First-principles data

At the r2SCAN+rVV10 level, NaCsTe2 [#194] shows a net moment per formula unit of 0.00 μB.
At the DFT-PBEsol level, EuKSiS4 [#4] shows a net moment per formula unit of 6.00 μB.
At the r2SCAN+rVV10 level, MnAlCl6 [C2] (remark: the magnetic order is undecided) shows a net moment per formula unit of 4.0 μB.
According to r2SCAN+U, MoCeBO6 [#14] (remark: the magnetic order is undecided) has a net moment per formula unit of 1.00 μB.